Calculated properties

| Crystal | Symmetry | Method | Result |
|---|---|---|---|
| GeS2 | P-3m1 | r2SCAN+rVV10 | barrier to sliding 1.44 meV/Å² |
| MnGe2Se4 | P21/m | r2SCAN+rVV10 | barrier to sliding 8.36 meV/Å²; barrier to sliding, at the harder gap if there are two 8.36 meV/Å² |